First-principles data

| Compound | Space group | Functional | Wavelength (dip in reflectance) [nm] | Reflectance (dip in reflectance) [%] |
|---|---|---|---|---|
| Sr3Sn2N2 | I4/mmm | r2SCAN meta-GGA | 590 | 28 |
| magnesium rhodium germanide (MgRh2Ge) | Fm-3m | r2SCAN meta-GGA | 610 | 45 |
| Nb12ZnAl3 intermetallic | Pmmm | r2SCAN meta-GGA | 480 | 53 |
| hafnium zirconium tin nitride (HfZr3Sn2N2) | P3m1 | r2SCAN meta-GGA | 650 | 50 |